Computed values

Ba4CoO5 (Cmcm) / r2SCAN+U / formation energy: -2.5 eV per atom